First-principles data

Bi<sub>7</sub>RuO<sub>8</sub>(NO<sub>3</sub>)<sub>8</sub> (P2), (010) slab / r²SCAN+rVV10 / surface energy 0.18 J/m²
C<sub>18</sub>H<sub>18</sub>N<sub>4</sub>O<sub>6</sub> (P1) / HSE / calculated band gap 2.50 eV
La<sub>3</sub>BiO<sub>7</sub> (P-1), temperature: 300, mass of: La, mass: 209.0 / Boltzmann equation in PET-MAD, on a structure that the potential relaxed and DFT didn't, with La's mass set to 209 / mean lattice thermal conductivity at 300 K by the Boltzmann equation in a learned potential, with one element's mass changed 2.65 W/(m K) / lattice thermal conductivity in its best direction at 300 K by the Boltzmann equation in a learned potential, with one element's mass changed 2.92 W/(m K) / lattice thermal conductivity in its worst direction at 300 K by the Boltzmann equation in a learned potential, with one element's mass changed 2.32 W/(m K) / ratio of the best direction's lattice thermal conductivity to the worst's at 300 K by the Boltzmann equation in a learned potential, with one element's mass changed 1.26 / mean lattice thermal conductivity with one isotope of each element at 300 K by the Boltzmann equation in a learned potential, with one element's mass changed 2.65 W/(m K) / mean width of the phonons, as a share of their frequency, at 300 K by the Boltzmann equation in a learned potential, with one element's mass changed 3.14 %
Zn<sub>3</sub>BeO<sub>4</sub> (Pmn2<sub>1</sub>) / HSE / calculated band gap 3.49 eV
BaCuP2O7 (P-1) / r²SCAN / electron density of states mass 15 m_e / effective density of conduction states at 300 K 1.4e+21 per cm³ / distance to the next conduction band of its spin 0.00 eV / hole density of states mass 22 m_e / effective density of valence states at 300 K 2.7e+21 per cm³ / distance to the next valence band of its spin 0.02 eV
HfTa<sub>2</sub>Nb<sub>2</sub> (R-3m), (0001) slab, 9.5 Å thick film / r²SCAN / mean distance to the nearest neighbour 2.759 Å / distance between the film's outermost nuclei 7.883 Å / shortest distance between two atoms 2.625 Å
Ca<sub>2</sub>PbCl<sub>6</sub> (C2/m) / HSE06+BSE / binding energy of the lowest direct exciton 0.717 eV / energy of the lowest bright exciton 4.153 eV / refractive index at 589 nm with excitons 2.072
AlNbO<sub>4</sub> (Cmmm) / G0W0+BSE / binding energy of the lowest direct exciton 0.565 eV / refractive index at 589 nm with excitons 2.239
FeBr<sub>2</sub> (Ibam) / r²SCAN+U+rVV10 shifted to the HSE06 gap / refractive index at 589 nm (along a) 1.89 / refractive index at 589 nm (along b) 1.93 / refractive index at 589 nm (along c) 2.02
Ag<sub>4</sub>Mn<sub>3</sub>Te<sub>8</sub> (R-3m), chromium atom occupying a manganese lattice site, on 1 of 6 sublattice sites / LDA / density of states within about 0.4 eV of the Fermi level 0.665 states/eV per atom / spin polarisation near the Fermi level 22.14 % / net spin moment of the cell 17.78 μB / largest spin moment on one atom 4.080 μB
ordered Mg<sub>0.25</sub>Zn<sub>0.75</sub>S (Amm2) / GGA-PBEsol / lowest optical phonon at the zone centre (negative if imaginary) 66.07 cm⁻¹ / mean electronic relative permittivity 5.576 / long-wavelength refractive index (mean over directions) 2.361
SbTeSe (C2/m) / GGA-PBEsol (remark: doubtful: the gap is so narrow that the bands may be inverted) / hole mass (harmonic mean over directions) 0.147 m_e